First-principles data

## NiC2N2H4S4 [P21/c]
r2SCAN+SOC results
r2SCAN-calculated gap including spin-orbit effects: 1.53 eV

## C11H13BrN2O [P21]
r2SCAN+SOC results
r2SCAN-calculated gap including spin-orbit effects: 4.02 eV

## CaYbH2Cl2 [P4mm]
r2SCAN+SOC results
r2SCAN-calculated gap including spin-orbit effects: 0.16 eV

## C10H17O2PS [C2]
r2SCAN+SOC results
r2SCAN-calculated gap including spin-orbit effects: 5.26 eV

## Rb2LiGaBi2 [Ibam]
r2SCAN+SOC results
r2SCAN-calculated gap including spin-orbit effects: 0.07 eV

## LaRhH4 [Immm]
r2SCAN+SOC results
r2SCAN-calculated gap including spin-orbit effects: 0.69 eV

## Sr6N3Br2Cl [P-3m1]
r2SCAN+SOC results
r2SCAN-calculated gap including spin-orbit effects: 2.24 eV

## NH4Zr2(PO4)3 [R3c]
r2SCAN+SOC results
r2SCAN-calculated gap including spin-orbit effects: 5.11 eV

## Na6SbO5I [F-43m]
r2SCAN+SOC results
r2SCAN-calculated gap including spin-orbit effects: 1.96 eV

## CdZrF6 [Fm-3m]
r2SCAN+SOC results
r2SCAN-calculated gap including spin-orbit effects: 6.81 eV

## BaAu2O2 [I41/amd]
r2SCAN+SOC results
r2SCAN-calculated gap including spin-orbit effects: 1.54 eV

## SnGe2O6 [C2/c]
r2SCAN+SOC results
r2SCAN-calculated gap including spin-orbit effects: 3.06 eV